Ti12Si17As7 in Amm2 by DFT-r2SCAN → magnetic moment 0.00 μ_B/atom
KMoTeO6 in P-31c by DFT-r2SCAN → magnetic moment 0.00 μ_B/atom